When Ni2B (I4/mcm) is measured, the density is 8.03 g/cm³ (X-ray). At the r2SCAN level, Ni2B [I4/mcm] shows an energy above hull of 0.0 meV/atom, a cohesive energy of 5.45 eV/atom, a states at Fermi level of 0.57 per eV per atom, an unenhanced Sommerfeld coefficient of 4.05 mJ/(mol K²) and a density of 8.32 g/cm³.
At the r²SCAN+rVV10 level, Y8Sn3SbTe4 [R-3m] shows an energy above hull of 0.0 meV/atom, a cohesive energy of 4.99 eV/atom, a states at Fermi level of 0.19 per eV per atom, an unenhanced Sommerfeld coefficient of 7.0 mJ/(mol K²), a density of 5.93 g/cm³ and a formation energy with spin-orbit coupling of -1.362 eV/atom.
Experiment gives CdCO3 (R-3c) a linear thermal expansion coefficient of 19 10⁻⁶/K (along c), a heat capacity of 82 J/(mol K) (298 K) and a standard entropy of 105.4 J/(mol K) (298 K). According to r2SCAN, otavite (CdCO3) [R-3c] has a lowest optical phonon at the zone centre (negative if imaginary) of 90.00 cm⁻¹, a mean linear thermal expansion coefficient at 300 K of 7.372 10⁻⁶/K, a mean Grüneisen parameter at 300 K of 0.958, a heat capacity at constant pressure at 300 K of 80.90 J/(mol K) and an entropy at 298.15 K of 96.50 J/(mol K).
At the PET-OMAD-S (machine-learned potential) level, GaAl5Sb6 [C222] shows a lowest optical phonon at the zone centre (negative if imaginary) of 60.19 cm⁻¹, a mean linear thermal expansion coefficient at 300 K of 3.528 10⁻⁶/K, a mean Grüneisen parameter at 300 K of 0.400, a heat capacity at constant pressure at 300 K of 275.4 J/(mol K) and an entropy at 298.15 K of 403.2 J/(mol K).
At the r2SCAN level, LaRuGeSi2 [I4mm] shows an energy above hull of 44 meV/atom, a cohesive energy of 5.40 eV/atom, a states at Fermi level of 0.38 per eV per atom, an unenhanced Sommerfeld coefficient of 4.50 mJ/(mol K²) and a density of 6.55 g/cm³.
At the PBEsol+DMFT level, Ru2W3CN4 [P3m1] (on the lattice of Ti2W3CN4) shows an electronic heat capacity coefficient γ of 10.62 mJ/(mol K²).
According to r2SCAN, intermetallic Ce2Mg17Ru4 [I-42m] has an energy above hull of 0.0 meV/atom, a cohesive energy of 2.90 eV/atom, a states at Fermi level of 0.44 per eV per atom, an unenhanced Sommerfeld coefficient of 24.2 mJ/(mol K²) and a density of 3.76 g/cm³.
At the r2SCAN level, Ti3Ni [Cmcm] shows an energy above hull of 69 meV/atom, a cohesive energy of 4.82 eV/atom, a states at Fermi level of 0.82 per eV per atom, an unenhanced Sommerfeld coefficient of 7.72 mJ/(mol K²) and a density of 5.51 g/cm³.
At the r2SCAN level, strontium calcium nitride (SrCa2N2) [P-3m1] shows a vibrational entropy (50 K) of 14.0 J/(mol K), a vibrational entropy (100 K) of 42.0 J/(mol K), a vibrational entropy (200 K) of 96.0 J/(mol K), a vibrational entropy (298 K) of 137.0 J/(mol K), a vibrational entropy (600 K) of 218.0 J/(mol K) and a vibrational entropy (1000 K) of 280.5 J/(mol K).
According to r2SCAN, intermetallic TaVCrRu [P4mm] has an energy above hull of 54 meV/atom, a cohesive energy of 5.84 eV/atom, a states at Fermi level of 0.31 per eV per atom, an unenhanced Sommerfeld coefficient of 2.96 mJ/(mol K²), a density of 11.44 g/cm³ and a formation energy with spin-orbit coupling of -0.241 eV/atom.
At the r2SCAN level, intermetallic YAg6In6 [Immm] shows an energy above hull of 1 meV/atom, a cohesive energy of 2.95 eV/atom, a states at Fermi level of 0.29 per eV per atom, an unenhanced Sommerfeld coefficient of 9.0 mJ/(mol K²) and a density of 8.75 g/cm³.
At the r2SCAN level, intermetallic Sr3PtGa3 [C2/m] shows an energy above hull of 39 meV/atom, a cohesive energy of 3.45 eV/atom, a states at Fermi level of 0.48 per eV per atom, an unenhanced Sommerfeld coefficient of 7.84 mJ/(mol K²), a density of 5.78 g/cm³ and a formation energy with spin-orbit coupling of -0.640 eV/atom.